Simulation summary

formula & space group & method & result \\
\hline
Mg4SnGeSi2O12 & P1 & SevenNet-l3i5 (machine-learned potential) & volume of the unit cell 246.9 Å³; number of atoms in the cell 20; volume per atom 12.35 Å³ \\
Au1 Ni1 Sn4 & P4/mmm & DFT (PBEsol) & volume of the conventional unit cell 133.8 Å³; number of formula units Z 1; volume per atom 22.30 Å³ \\
MgTaOs2 & P4/mmm & DFT (PBEsol) & unit cell volume 61.19 Å³; number of atoms in the cell 4 \\
Hg4SSe2Te & C2 & r2SCAN meta-GGA & unit cell volume 963.4 Å³; number of formula units Z 4 \\
Ga3 P1 Sb2 & Imm2 & r2SCAN meta-GGA & cell volume V (12 atoms) 308.0 Å³ \\
IrNi6AgAl8 & Cmmm & PET-OMat-S (machine-learned potential) & conventional cell volume (32 atoms) 408.3 Å³ \\
rock-salt TiB & Fm-3m & DFT (PBEsol) & cell volume V (8 atoms) 90.54 Å³ \\
Ca1 La3 & P4/mmm & r2SCAN meta-GGA & unit cell volume 157.5 Å³; number of atoms in the cell 4; volume per atom 39.38 Å³ \\
Bi3PS2 & Immm & r2SCAN meta-GGA & cell volume (12 atoms) 304.5 Å³; volume per atom 25.38 Å³ \\
Cd2 Li4 Pb1 Sn1 & R-3m & DFT (PBE) & conventional cell volume (hexagonal axes) 469.8 Å³; number of atoms in the cell 24 \\
hafnium oxysulfide (HfOS) & P2_13 & r²SCAN+rVV10 & volume of the unit cell (12 atoms) 181.7 Å³; volume per atom 15.14 Å³ \\
Si2SnGe & P21/m & PET-MAD-S 1.6 (machine-learned potential) & cell volume V 388.1 Å³; number of formula units Z 4 \\
thallium(I) astatide (TlAt) & Fm-3m & PBEsol+SOC & unit cell volume 337.5 Å³; number of atoms in the cell 8; volume per atom 42.19 Å³ \\
Ba2 Mo1 O6 Sc1 & Fm-3m & DFT (PBE) & unit cell volume (40 atoms) 555.6 Å³; volume per atom 13.89 Å³ \\
trisodium phosphide (Na3P) & Fm-3m & DFT (PBEsol) & unit cell volume 332.3 Å³; number of formula units Z 4 \\
aluminium monosulfide (AlS) & Pnnm & DFT (PBEsol) & volume of the conventional unit cell 180.6 Å³; number of atoms in the cell 8; volume per atom 22.57 Å³ \\